Simulation summary

We ran SCAN on Cs6TaNbTe8 [P-43m] and found that its cell volume V is 779.6 Å³ and its number of atoms in the cell is 16.
When In4TeSe2S [P3m1] is calculated with MACE-MPA-0+D3(BJ) (machine-learned potential), the conventional cell volume (8 atoms) is 243.9 Å³.
When cubic perovskite F₃KMg is calculated with PET-OMat-S (machine-learned potential), the volume of the conventional unit cell (5 atoms) is 66.56 Å³ and the volume per atom is 13.31 Å³.
We ran r2SCAN meta-GGA on Fe₂P₂Rb [I4/mmm] and found that its unit cell volume is 206.9 Å³ and its number of atoms in the cell is 10.
We ran GGA-PBEsol on K₂O₆Rb₂SSe [P3m1] and found that its unit cell volume (12 atoms) is 236.0 Å³.
We ran DFT-LDA on Sc2Ge2SeS4 [P3m1] and found that its unit cell volume (Z = 1) is 178.6 Å³.
When Pt2InSb [P-6m2] is calculated with r2SCAN meta-GGA, the unit cell volume (Z = 1) is 81.56 Å³.
We ran r2SCAN meta-GGA on YSc2InP [P4/mmm] and found that its unit cell volume (Z = 1) is 125.7 Å³ and its volume per atom is 25.14 Å³.
We ran GGA-PBEsol on AcLaSeTe₃Tl₂ [C2/m] and found that its unit cell volume is 1154 Å³ and its number of formula units Z is 4.
We ran GGA-PBE on Br₃Li₄Sb₃ [Cm] and found that its unit cell volume is 609.8 Å³ and its number of formula units Z is 2.
When YB6 [Pm-3m] is calculated with r2SCAN meta-GGA, the unit cell volume (7 atoms) is 68.39 Å³ and the volume per atom is 9.770 Å³.
We ran r²SCAN+rVV10 on Ta2HfS2Se4 [P3m1] and found that its cell volume (Z = 1) is 206.2 Å³.